Computed values

DFT (r2SCAN) run on La4ZnGa2 (space group R-3m, no. 166) finished: wavelength (dip in reflectance) = 540 nm, reflectance (dip in reflectance) = 52 %
DFT-PBEsol run on Li2MgSnS4 (space group P2/m) finished: lowest optical phonon at the zone centre (negative if imaginary) = 92.39 cm⁻¹
HSE06 + spin-orbit coupling run on Ag2TiO3 (space group C2/c, no. 15), electron transport finished: Seebeck coefficient at 300 K (doping 1e+18 per cm³) = -524 μV/K, Seebeck coefficient at 300 K (doping 1e+19 per cm³) = -328 μV/K, Seebeck coefficient at 300 K (doping 1e+20 per cm³) = -153 μV/K, Seebeck coefficient at 300 K (doping 1e+21 per cm³) = -37 μV/K
DFT (r2SCAN) run on PrRuSn (space group Pnma, no. 62), (100) slab, terminated by Pr over Ru finished: surface energy = 1.28 J/m²